Simulation summary

| formula | space group | system | method | remark | formation energy [eV/atom] | experimental value |
|---|---|---|---|---|---|---|
| tetragonal Nb₂MoRh | P4/mmm, #123 | - | r2SCAN | - | -0.26 | - |
| orthorhombic zirconium(IV) silicate | Pmmm, #47 | - | r2SCAN | - | -2.98 | ZrSiO4 (zircon, I41/amd): formation enthalpy -2033.4 kJ/mol, or -3.5125 eV/atom (298 K) |
| trigonal Tl₃LuMg₂Cd₄Zn₆Sc₂S₁₈ | P3̄m1, #164 | no spin | r2SCAN | - | -1.20 | - |
| Ra2CuWO6 | I4/mmm | - | r2SCAN | - | -2.41 | - |
| monoclinic AgAuO₂ | P2₁/c, #14 | - | r2SCAN | - | -0.22 | - |
| tetragonal Y₂CrZnC | P4/mmm, #123 | - | r2SCAN | - | -0.34 | - |
| trigonal TiTeS | P3m1, #156 | - | r²SCAN+rVV10 | - | -1.19 | - |
| rhombohedral Mg₂Sn₇Te₁₀ | R3̄m, #166 | - | r2SCAN | - | -0.37 | - |
| Na2NiSe2 | Cmc21 | - | r2SCAN | - | -0.88 | - |
| monoclinic Y₄Zn₂In₅ | P2/m, #10 | - | r2SCAN | - | -0.52 | - |
| monoclinic NpPuO₆Br₂ | C2/m, #12 | - | r2SCAN | - | -2.18 | - |
| tetragonal Cs₂CuAuI₆ | I4/mmm, #139 | - | LDA | doubtful: it includes the strain energy of another functional's geometry | -0.97 | - |
| monoclinic Ge₃SCl₄ | Cc, #9 | - | r²SCAN+rVV10 | - | -0.71 | - |
| hexagonal NaSnP | P6₃mc, #186 | - | r²SCAN+rVV10 | - | -0.39 | - |
| SrRuGe3 | I4mm | - | PBEsol | - | -0.45 | - |
| InRu2P | Cmcm | - | r2SCAN | - | -0.38 | - |